We ran r2SCAN on GdThN2 (R-3m) and found that its crystal density is 10.56 g/cc, its formation energy ΔEcp relative to the most competing phases is 7 meV per atom, its cohesive energy of the solid is 6.64 eV/atom and its electronic DOS g(EF) is 0.27 per eV per atom.
We ran PBE on rhombohedral RbRhO2 (R-3m) and found that its net magnetization is 0.00 Bohr magnetons per atom.
We ran VASP (PBEsol with hybrid band edges) on CuGaSe2, doped with 10^18 cm⁻³ Mg, grown at 950 °C with anion share 0.8 and copper share 1 and found that its log₁₀ of the hole density in cm⁻³ is 18.67 and its log₁₀ of the concentration of compensating charges in cm⁻³ is 19.55.
We ran PBEsol on trigonal WSi3C4 (P3m1) and found that its elastic modulus C33 is 526.6 GPa, its elastic modulus C44 is 109.0 GPa, its Poisson's ratio (Voigt–Reuss–Hill average) is 0.237, its aggregate compressional wave velocity VP is 8.427 km s⁻¹, its polycrystalline shear wave velocity is 4.950 km s⁻¹ and its elastic-constant Debye temperature TD is 735.7 K.
When graphitic ZnO is calculated with r2SCAN, the enthalpy of formation is -1.58 eV/atom. Measurements on ZnO (zincite, P63mc) find a formation enthalpy of -83.7 kcal/mol, or -1.81 eV/atom (298 K).
We ran r2SCAN on CaPtCd (Pnma) and found that its current spin polarisation (positive for majority spin) is 0.0 %, its lowest plasma frequency ωp along any direction is 4.24 eV, its max. eigenvalue of the ωp tensor is 4.55 eV, its ρλ product is 17.9 10⁻¹⁶ Ω m², its ρλ along the best axis is 17.2 10⁻¹⁶ Ω m² and its resistivity–mean free path product along the least favorable axis is 19.5 10⁻¹⁶ Ω m².
When tetragonal KHF2 (I4/mcm) ((110) in-plane biaxial strain of +2.4%, no out-of-plane cell relaxation) is calculated with LDA, the computed bandgap energy is 6.97 eV.
We ran r2SCAN+rVV10 on monoclinic Tl4Ge3Te8 (C2) and found that its bulk modulus B is 22 GPa.